Computed values

formula  symmetry  theory  result
Y₃In₄Ge  I4/mcm, no. 140  r2SCAN  imaginary part of the interband dielectric function at 3 eV 14; imaginary part of the interband dielectric function at 5 eV 8.7
YPSe₂S₂  P1̄, no. 2  r2SCAN+rVV10  dE_g/dP -64.9 meV/GPa; theoretical band-gap deformation potential dE_g/d ln V 1.36 eV; theoretical change in the smallest direct energy gap per unit volumetric strain 1.10 eV; bulk modulus under hydrostatic loading 21.0 GPa
Ge₄SeS₃  Pm, no. 6  HSE06  theoretical minimum direct energy gap 1.13 eV; theoretical electronic band gap E_g with SOC included 1.06 eV
C18H48GeSi3Sn  R3  r2SCAN+rVV10  ab-plane effective electron mass 0.86 mₑ; effective electron mass in the c direction 1.2 mₑ